Computed values

crystal & space group & case & method & result \\
\hline
Cu6ZnFe2Ge3S12 & I-4 & temperature: 300, mass of: Ge, mass: 118.7 & Boltzmann equation in r2SCAN, with Ge's mass set to 118.7 & average phonon linewidth-to-frequency ratio at room temperature from the r2SCAN Boltzmann transport equation with the mass of one element modified 2.43 %; four-phonon contribution to the total scattering rate of heat-carrying phonons at room temperature with one element's mass modified (BTE, r2SCAN) 13.9 %; mean free path Λ50 at which the normalized cumulative κ_lat reaches 0.5 (r²SCAN BTE, one element's mass modified, T = 300 K) 170.9 nm \\
Y3CrO6 & R-3 & temperature: 300, grain: 20, mass of: Cr, mass: 101.1 & Boltzmann equation in r2SCAN, with Cr's mass set to 101.1 & average phonon linewidth-to-frequency ratio at room temperature from the r2SCAN Boltzmann transport equation with the mass of one element modified 1.27 %; share of κ_lat due to interband phonon tunnelling at room temperature (r2SCAN, Boltzmann equation, mass substitution on one element) 3.42 %; four-phonon contribution to the total scattering rate of heat-carrying phonons at room temperature with one element's mass modified (BTE, r2SCAN) 1.9 %; mean free path Λ50 at which the normalized cumulative κ_lat reaches 0.5 (r²SCAN BTE, one element's mass modified, T = 300 K) 104.5 nm \\